Calculated properties

Q: What does r2SCAN meta-GGA give for SrCuGa₂Al [I-4m2, No. 119]?
A: The unscreened plasma energy of free electrons is 5.44 eV, the least unscreened plasma energy over polarisations is 5.29 eV, the lowest plasmon is 13.18 eV, the sunlight absorbed by an opaque piece is 43 %, the daylight through a 10 nm film is 22 % and the width of hyperbolic range is 0.00 eV.